PBEsol gives SnZnCo2 (Fm-3m) an elastic constant C12 of 169.4 GPa, an elastic constant C44 of 104.7 GPa, a largest spin moment on one atom of 0.192 μB and a Poisson's ratio (Hill average) of 0.383.